Compound, Symmetry, Theory, Result
EuHgKSb, "F-43m, No. 216", r²SCAN+rVV10, energy above hull 48 meV/atom; cohesive energy 2.46 eV/atom; density 6.87 g/cm³; formation energy with spin-orbit coupling -0.743 eV/atom
Mo3O12Rb2Zr, "C2/c, No. 15", DFT (r2SCAN), energy above hull 4 meV/atom; cohesive energy 5.69 eV/atom; density 3.72 g/cm³
AgBr4CoRb, "P2_1/m, No. 11", r²SCAN+U+rVV10, energy above hull 28 meV/atom; density 4.53 g/cm³
Ce3K3O8Pu, "R-3m, No. 166", r²SCAN+U, energy above hull 36 meV/atom; density 5.31 g/cm³
Ba2CoO6Ta, "I4/mmm, No. 139", r²SCAN+U, energy above hull 27 meV/atom; density 7.61 g/cm³; formation energy with spin-orbit coupling -2.832 eV/atom
C6H6CuN2O4, "C2/c, No. 15", r²SCAN+rVV10, energy above hull 245 meV/atom; cohesive energy 4.91 eV/atom; density 2.11 g/cm³
La4LiNiO8, "Cmmm, No. 65", r²SCAN+U, energy above hull 0.0 meV/atom; density 6.85 g/cm³
(H6IO6)(HSO4), P-1, r²SCAN+rVV10, energy above hull 37 meV/atom; cohesive energy 3.52 eV/atom; density 2.91 g/cm³; formation energy with spin-orbit coupling -0.913 eV/atom